DFT results

- Au4BiLa2Zn in P-3m1, no. 164: DFT-r2SCAN states at the Fermi level per eV per atom of its element (La 5d) 0.57, states at the Fermi level per eV per atom of its element (La 4f) 0.075, states at the Fermi level per eV per atom of its element (Au 5d) 0.045, states at the Fermi level per eV per atom of its element (Zn 3d) 0.005, states at the Fermi level per eV per atom of its element (Bi 6s) 0.031, states at the Fermi level per eV per atom of its element (Bi 6p) 0.42
- Li2CdSiS4 in Pmn21, S vacancy, site 4b at 0.22 0.83 0.88, in the growth that favours it most: r2SCAN with HSE06 band edges (remark: further charges may be stable) formation energy with Fermi level in mid gap 1.76 eV
- F6HgTe in P-31c, no. 163: DFT-r2SCAN volume 17 Å³/atom
- BaNi2Sn in R-3m, no. 166: DFT-r2SCAN states at the Fermi level per eV per atom of its element (Ba 5d) 0.49, states at the Fermi level per eV per atom of its element (Ni 3d) 0.79, states at the Fermi level per eV per atom of its element (Sn 5s) 0.022, states at the Fermi level per eV per atom of its element (Sn 5p) 0.58
- AgI4In in I-4, no. 82: DFT-HSE06 computed band gap 2.8 eV
- RuO2 in Pa-3: revTPSS bulk modulus 302 GPa [measured: bulk modulus = 399 GPa (cubic Pa-3)]
- CrMg3N3 in P63/mmc, no. 194: DFT-r2SCAN electron density of states mass 3.3 m_e, effective density of conduction states at 300 K 1.5e+20 per cm³, distance to the next conduction band of its spin 0.59 eV, hole mass 7.9 m_e, hole density of states mass 13 m_e, effective density of valence states at 300 K 1.2e+21 per cm³
- CoPTa4 in P4/mcc, no. 124: DFT-r2SCAN rms displacement at 298 K (Ta, c) 0.059 Å, rms displacement at 298 K (Ta, perpendicular to c) 0.056 Å, rms displacement at 298 K (Co, c) 0.050 Å, rms displacement at 298 K (Co, perpendicular to c) 0.058 Å, rms displacement at 298 K (P, c) 0.062 Å, rms displacement at 298 K (P, perpendicular to c) 0.060 Å